Computed values

Crystal & Space group & Theory & Result \\
\hline
NiZnGa2 & Cmcm & r²SCAN & resistivity × MFP, worst axis 15.6 ×10⁻¹⁶ Ω m² \\
Ba$_2$SrMg & P4mm, tetragonal & r²SCAN & resistivity × MFP, worst axis 72.6 ×10⁻¹⁶ Ω m²; spin polarization of the current 18 % \\